Compound, Symmetry, Method, Result
MgCdO2, "R-3m, #166", PET-OMAD-S (machine-learned potential), frequency of the lowest Γ-point optical mode (negative values denote imaginary frequencies) 155.5 1/cm; isotropically averaged linear thermal expansion coefficient (TEC) at 300 K 12.31 ×10⁻⁶ K⁻¹; linear thermal expansion coefficient perpendicular to the c axis at 300 K 22.71 ×10⁻⁶ K⁻¹; linear thermal expansivity along c at 300 K -8.499 ×10⁻⁶ K⁻¹; average Grüneisen parameter at 300 K 1.711; Cp (300 K) 85.24 J/(mol K)
HfZr3Cu2, "P4/mmm, #123", r²SCAN, E above hull 59 meV/atom; cohesive energy (E_coh) 5.28 eV per atom; electronic DOS g(EF) 0.83 per eV per atom; bare Sommerfeld coefficient 11.82 mJ/(mol K²); mass density 8.39 g/cm^3; ΔEf with SOC -0.079 eV per atom